First-principles data

Calculations on the Mössbauer signal from 237Np nuclei in LaNpRb2Se4 (P2/m) with r²SCAN+rVV10 yield a Np isomer shift δ (vs. NpAl2) of 24 mm/s.
With r²SCAN+rVV10, we obtain for the Mössbauer signal from 237Np nuclei in K2NpRh2Se6 (C2/m) a Np isomer shift δ (vs. NpAl2) of -2 mm/s.
With r²SCAN, we obtain for the Mössbauer signal from 237Np nuclei in Ba4NpO12Zr3 (Im-3m) a Np isomer shift δ (vs. NpAl2) of -14 mm/s.
With r²SCAN+rVV10, we obtain for the Mössbauer signal from 237Np nuclei in AuFrNpTe3 (Cmcm) a Np isomer shift δ (vs. NpAl2) of 9 mm/s.
Calculations on the Mössbauer signal from 237Np nuclei in LiNaNpSe3 (P21/m) with r²SCAN+rVV10 yield a Np isomer shift δ (vs. NpAl2) of -2 mm/s.
Calculations on the Mössbauer signal from 237Np nuclei in Ba3N4Np (Pmn21) with r²SCAN yield a Np isomer shift δ (vs. NpAl2) of -45 mm/s.